Calculated properties

crystal  space group  functional  result
trigonal K6OSe2  P-3m1  AM05  conventional cell volume 260.3 Å³; number of atoms in the cell 9
CrPTe3  C2/m  LDA  conventional cell volume (20 atoms) 518.1 Å³; volume per atom 25.90 Å³
wurtzite AlN  -  AM05  conventional cell volume (4 atoms) 42.06 Å³
trigonal Co5Mn  P-3m1  r²SCAN  conventional cell volume (6 atoms) 68.04 Å³; volume per atom 11.34 Å³
tetragonal Ir6BaP2  P4/mmm  r²SCAN  conventional cell volume 155.6 Å³; number of formula units Z 1
trigonal Sn2NbCa3O9  P-3m1  PBEsol  conventional cell volume (Z = 1) 195.5 Å³; volume per atom 13.03 Å³
Th2Cu2In  Cmmm  r²SCAN  conventional cell volume 230.5 Å³; number of atoms in the cell 10; volume per atom 23.05 Å³
monoclinic YLaS3  P2_1/m  PET-OMAD-S (machine-learned potential)  conventional cell volume (Z = 2) 246.4 Å³; volume per atom 24.64 Å³